Computed values

compound  symmetry  system  functional  remark  result
tetragonal AgAlSiTe4  I-4  -  r2SCAN  -  refractive indices for light polarised (across c) 2.947; refractive indices for light polarised (along c) 2.949
tetragonal BaLa2MnS5  I4/mcm  -  r2SCAN shifted to the HSE06 gap  -  refractive index at long wavelengths 2.53; electronic permittivity 6.40; refractive index at 589 nm 2.74; birefringence at long wavelengths 0.019; birefringence at 589 nm 0.040; onset of direct absorption at 1 per μm 2.47 eV
MgPtGa6  C2/m  -  r2SCAN  -  width of hyperbolic range 0.00 eV; mean interband ε2 from 800 to 2500 nm 63
monoclinic Cu3P11  Cm  -  r2SCAN shifted to the HSE06 gap  -  refractive index at long wavelengths 3.42; electronic permittivity 11.7; refractive index at 589 nm 4.16; birefringence at long wavelengths 0.026; birefringence at 589 nm 0.075; onset of direct absorption at 1 per μm 1.89 eV
Re(0001) on top of LaFeO3(110)  -  -  r2SCAN+rVV10  this method failed a lab check: work of separation  work of separation 1.59 J/m²
monoclinic Sc2FeGe2  C2/m  -  r2SCAN  -  mean Bader charge (Sc) 1.51 e; mean Bader charge (Fe) -0.33 e; mean Bader charge (Ge) -1.35 e
tetragonal Os5Sn2Si  I4/mmm  -  PBEsol  -  density 16.50 g/cm³; mean distance to the nearest neighbour 2.652 Å; lattice constant a 4.258 Å; lattice constant c 13.51 Å; mean distance from the Os site to its first shell of neighbours 2.798 Å
tetragonal lanthanum copper oxytelluride (LaCuOTe)  P4/nmm  constrained to the AcCuOTe lattice  r2SCAN  -  lowest optical phonon at the zone centre (negative if imaginary) -25.76 cm⁻¹; mean electronic relative permittivity 7.946; long-wavelength refractive index (mean over directions) 2.819